First-principles data

Zr6C4P in Cmcm, #63 by r²SCAN => V_zz(P) -3.13 ×10²¹ V/m², η_Q(P) 0.74
K2Tl2PtO6 in C2/m, #12 by r²SCAN => 3p-projected electron count per K site in the occupied bands 5.9, VBM-referenced center of mass of the occupied K 3p partial DOS -12.92 eV, 6s-projected electron count per Tl site in the occupied bands 0.9, VBM-referenced center of mass of the occupied Tl 6s partial DOS -5.23 eV, 6p-projected electron count per Tl site in the occupied bands 0.7, VBM-referenced center of mass of the occupied Tl 6p partial DOS -3.35 eV